Within r²SCAN with HSE06 band edges, As-site S (S_As) in monoclinic SrGa2As2 (space group #10) (Wyckoff 2n, x = 0.24, y = 0.5, z = 0.02) (remark: further charges may be stable) is found to have a transition level ε(+1/-1) measured from the VBM of 0.75 eV and a transition level ε(+1/-1) measured down from the CBM of 0.07 eV.
Mn on Hf's site in CaHfS3 (space group Pnma) was studied in r²SCAN with HSE06 band edges (remark: further charges may be stable), where its transition level ε(0/-1) measured from the VBM equals 0.72 eV, its transition level ε(0/-1) measured down from the CBM equals 1.62 eV, its transition level ε(-1/-2) measured from the VBM equals 1.02 eV and its transition level ε(-1/-2) measured down from the CBM equals 1.32 eV.
Within DD-RSH-CAM, a vacancy on the Se sublattice (V_Se) in tetragonal barium triselenide (space group #113) (crystallographic site 4e, x/a = 0.19, y/b = 0.69, z/c = 0.48) (remark: further charges may be stable) is found to have a transition level ε(+1/0) measured from the VBM of 0.40 eV and a transition level ε(+1/0) measured down from the CBM of 1.75 eV.
Within r²SCAN with HSE06 band edges, As-site O (O_As) in triclinic PtSi3As2 (space group #1) (site at 0.94 0.56 0.59, multiplicity 1, Wyckoff letter a) is found to have a transition level ε(+1/0) measured from the VBM of 0.25 eV, a transition level ε(+1/0) measured down from the CBM of 0.51 eV, a transition level ε(0/-1) measured from the VBM of 0.72 eV and a transition level ε(0/-1) measured down from the CBM of 0.05 eV.
Antisite Ga on the As sublattice neighboring antisite Ga on the As sublattice (Ga_As–Ga_As) in gallium(III) arsenide was studied in HSE06, where its transition level ε(-1/-2) measured from the VBM equals 0.55 eV and its transition level ε(-1/-2) measured down from the CBM equals 0.80 eV.
Si-site Ti neighboring Si-site Be (Ti_Si–Be_Si) in 4H-silicon carbide (space group #186) was studied in HSE06, where its transition level ε(0/-1) measured from the VBM equals 0.43 eV, its transition level ε(0/-1) measured down from the CBM equals 2.71 eV, its transition level ε(-1/-2) measured from the VBM equals 1.04 eV and its transition level ε(-1/-2) measured down from the CBM equals 2.10 eV.
Within r2SCAN, a vacancy on the O sublattice neighboring O-site N (V_O–N_O) in monoclinic hafnia (space group #14) (remark: the host may rearrange around N_O–v_O(+7); N_O–v_O(+7) may not be converged; N_O–v_O(+6) may not be converged) is found to have a transition level ε(+7/+6) measured from the VBM of -0.49 eV.
Mg on Al's site next to N on O's site in θ-Al2O3 (space group C2/m) was studied in HSE06, where its transition level ε(-1/-2) measured from the VBM equals 3.41 eV and its transition level ε(-1/-2) measured down from the CBM equals 3.16 eV.